Computed values

r2SCAN meta-GGA gives Cs₂ThCl₄IBr (Cm) a mean nearest-neighbor distance dNN(Br) of 2.861 Å and a mean nearest-neighbor distance dNN(I) of 3.114 Å.
HSE06 hybrid DFT gives K₂CdBr₄ (C2/m) a mean nearest-neighbor distance dNN(Br) of 2.788 Å.